Within r2SCAN meta-GGA, RbNa2Au3Sb2 (space group R-3m) is found to have a cell volume (hexagonal axes, 24 atoms) of 654.9 Å³ and a volume per atom of 27.29 Å³.
Within PET-OMat-S (machine-learned potential), Sr₂Ag₂PAs (space group P6̄m2) is found to have a cell volume of 148.1 Å³ and a number of formula units Z of 1.
Within DFT (PBEsol), MgCrF6 (space group R-3) is found to have a cell volume (hexagonal axes) of 303.9 Å³, a number of formula units Z of 3 and a volume per atom of 12.66 Å³.
Within DFT (PBEsol), Ta₅VNi₂ (space group P4̄m2) is found to have a cell volume of 123.2 Å³ and a number of formula units Z of 1.
Ti4GaN2 (space group Cmcm) was studied in r2SCAN meta-GGA, where its cell volume (28 atoms) equals 345.8 Å³ and its volume per atom equals 12.35 Å³.
Within r2SCAN meta-GGA, In₅N₄As (space group Imm2) is found to have a cell volume of 351.8 Å³, a number of formula units Z of 2 and a volume per atom of 17.59 Å³.
Within r2SCAN meta-GGA, antifluorite Li2S (space group Fm-3m) is found to have a cell volume of 184.2 Å³ and a number of formula units Z of 4.
Au₆Mg₅Cu₃ (space group Amm2) was studied in PET-MAD-S 1.6 (machine-learned potential), where its cell volume equals 466.2 Å³, its number of formula units Z equals 2 and its volume per atom equals 16.65 Å³.